Y₂RuZnC (space group P4/mmm, tetragonal) by PBEsol+DMFT => Sommerfeld parameter γ 3.130 mJ/(mol K²)
K₂NiAs₂ (space group Cmcm, orthorhombic) by r²SCAN+rVV10 => molar heat capacity at constant volume at 50 K 51.0 J/(mol K), molar heat capacity at constant volume at 100 K 90.5 J/(mol K), molar heat capacity at constant volume at 200 K 113.5 J/(mol K), molar heat capacity at constant volume at 298 K 119.5 J/(mol K), molar heat capacity at constant volume at 600 K 123.5 J/(mol K), molar heat capacity at constant volume at 1000 K 124.0 J/(mol K)